Computed values

We ran DFT-r2SCAN on Co5Sc (space group No. 216) and found that its elastic shear modulus is 62.6 GPa, its Young's modulus is 167 GPa, its Poisson's ratio ν is 0.33, its calculated density is 7.50 g/cc, its inverse volume compressibility is 166 GPa and its universal elastic anisotropy index is 1.5.
We ran DFT-r2SCAN on AuCTi3 (space group No. 221) and found that its Tc with μ* = 0.10 is 0.00 K and its Tc with μ* = 0.16 is 0.00 K.
We ran r²SCAN with HSE06 band edges on F_O in CaC2-type BaO2 (μi fixed by the host's decomposition phases) (remark: further charges may be stable) and found that its ΔHf (EF = E_VBM + Eg/2) is 1.07 eV.
When In3O2Y6 (space group No. 139) is calculated with DFT-r2SCAN, the heat of formation is -1.49 eV atom⁻¹.